FeCaF6 (R-3) was studied in CHGNet 0.3.0 (machine-learned potential), where its unit cell volume (hexagonal axes, 24 atoms) equals 392.0 Å³.
Within GFN1-xTB (tight binding), Al2PAs (R3m) is found to have a unit cell volume (hexagonal axes) of 516.0 Å³ and a number of atoms in the cell of 24.
Within r2SCAN meta-GGA, BaNiPtAl5 (Imm2) is found to have a unit cell volume of 306.9 Å³ and a number of formula units Z of 2.
MnAgNa2F8 (Cmmm) was studied in r²SCAN+U, where its unit cell volume (Z = 2) equals 323.3 Å³.
InAgTi (P63/mmc) was studied in r2SCAN meta-GGA, where its unit cell volume equals 111.6 Å³ and its number of formula units Z equals 2.
Within r2SCAN meta-GGA, NiCu3Zn2Se8 (Imm2) is found to have a unit cell volume of 548.8 Å³, a number of formula units Z of 2 and a volume per atom of 19.60 Å³.
Fe2AlLaO6 (R32) was studied in DFT (PBEsol), where its unit cell volume (hexagonal axes) equals 312.7 Å³, its number of atoms in the cell equals 30 and its volume per atom equals 10.42 Å³.
Within r²SCAN+U, Fe7AlP8O32 (P1) is found to have a unit cell volume of 764.6 Å³ and a number of atoms in the cell of 48.